DFT results

Ba$_{2}$Lu$_{2}$O$_{4}$Te (Cmmm, No. 65) was studied in DFT (PBE), where its enthalpy of formation equals -2.8 eV per atom.

TiFe3Co8Al4 (Pm-3m) was studied in r2SCAN meta-GGA, where its total magnetic moment per atom equals 1.0 Bohr magnetons per atom.

RbMgHF$_{2}$ (P4/mmm, No. 123) was studied in G0W0 from r²SCAN, before the exciton, where its theoretical E$_{g}$ (G0W0, no excitonic correction) equals 9.45 eV.

Within r2SCAN meta-GGA, Th$_{2}$V$_{4}$O$_{13}$ (I4/mmm, No. 139) (remark: the magnetic order is undecided) is found to have a total magnetic moment per atom of 0.1 Bohr magnetons per atom.

Within r2SCAN meta-GGA, Ti$_{6}$Ru$_{2}$Os$_{7}$Ge$_{5}$ (R3m, No. 160) is found to have an enthalpy of formation of -0.5 eV per atom.

Within DFT (PBE), Li2SrTl (Fm-3m) is found to have an atomic volume of 25 Å³/atom.

BAlN$_{2}$ (P-4m2, No. 115) was studied in DFT (PBEsol), where its atomic volume equals 8 Å³/atom.

Within r2SCAN meta-GGA, SrPt3Zn2 (P6/mmm) is found to have an enthalpy of formation of -0.8 eV per atom.

Sc$_{2}$GaSe$_{2}$F$_{5}$ (I-4m2, No. 119) was studied in HSE06 hybrid DFT, where its theoretical direct gap E$_{g}$^dir equals 2.41 eV.

Within HSE06 hybrid DFT, BaPbTi2O6 (P4mm) is found to have a theoretical E$_{gap}$ of 3.0 eV.

Within r²SCAN+rVV10 with independent particles and HSE06's gap, at 589 nm, Au$_{3}$Sc$_{2}$InO$_{6}$ (P6$_{3}$/mcm, No. 193) is found to have an optical birefringence at λ = 589 nm (provided ħω is below the direct bandgap) of 0.342 and a refractive index n at 589 nm (below the direct band gap) of 2.58.

Within r2SCAN meta-GGA, MnAu (P4/mmm, No. 123) is found to have a ρ$_{calc}$ of 12.72 g/cm^3, an energy above the convex hull of competing phases of -12 meV per atom, a cohesive energy of 3.67 eV per atom and a density of states at the Fermi level of 0.34 per eV per atom.